{"compound": "KNaNb2O6 (NKN)", "space_group": "Amm2", "system": "element: O", "method": "r²SCAN", "O vacancy formation energy E_vac at the surface [eV]": 5.54}